F4̄3m BeTe(110) on top of F4̄3m Li₂AgSb(110) was studied in r2SCAN+rVV10 with HSE06 band edges, where its barrier height for holes going from the film to the substrate equals -1.50 eV and its barrier height for electrons going from the substrate to the film equals 0.223 eV.
GaCuMgBa (R3m) was studied in DFT (r2SCAN), where its energy width ΔE of the hyperbolic window equals 0.00 eV and its absorptive part ε2 of the interband dielectric function averaged from 800 to 2500 nm equals 33.
TaAlS₄ (P2/m) was studied in hybrid DFT (HSE06), where its calculated electronic band gap of a single layer equals 0.80 eV.
Within r2SCAN+U, TlSrMoF6 (P-31c) is found to have a net magnetization of 0.20 T.
AlFeNaH₆ (P312) was studied in DFT (r2SCAN), where its net magnetization equals 0.0 Bohr magnetons per atom.
Within DFT (r2SCAN), Al₂Ca (P6₃/mmc) is found to have an Al 3p orbital occupancy per atom of 2.6 and a mean energy of the filled aluminum 3p states measured from the Fermi level of -2.39 eV.
TlAs₄O₆I (P6/mmm) was studied in r2SCAN+rVV10, where its calculated Eg equals 3.0 eV.
Within DFT (r2SCAN), indium β-alumina (Al₁₁InO₁₇) (-1% biaxial strain in the (10-10) plane) is found to have a static dielectric constant ε0 of 14.
Al₇Mn₅Sc (Imm2) was studied in DFT (r2SCAN), where its ħω_p equals 1.55 eV, its square root of the mean-square Fermi velocity equals 1.63 ×10⁵ m/s, its electrical resistivity times electron MFP equals 37.3 ×10⁻¹⁶ Ω m², its minimum plasma energy ħω_p equals 1.34 eV, its ħω_p (max) equals 1.69 eV and its electrical resistivity times electron mean free path (ρ·λ) for transport along the best axis equals 30.3 ×10⁻¹⁶ Ω m².
Within DFT (r2SCAN), Pt₂YSi (Cmcm) is found to have a 44 component of the elastic stiffness tensor in Voigt notation of 54.3 GPa, a 55 component of the elastic stiffness tensor in Voigt notation of 77.7 GPa and a 66 component of the elastic stiffness tensor in Voigt notation of 88.7 GPa.
The Geᵢ defect in Sr₃GeO₅ (P4/ncc) was studied in hybrid DFT (HSE06), where its ε(+4/+2) − Ev equals 1.49 eV, its Ec − ε(+4/+2) equals 3.14 eV, its ε(+2/0) − Ev equals 2.82 eV, its Ec − ε(+2/0) equals 1.81 eV, its ε(0/−1) − Ev equals 3.99 eV and its Ec − ε(0/−1) equals 0.63 eV.
A dilute Sb solute in ZrSi2 (Cmcm) was studied in DFT (r2SCAN) (remark: it replaces Si), where its solution enthalpy at the solid solubility limit equals 0.78 eV and its relaxation volume ΔV_rel equals 10.2 Å³ per solute atom.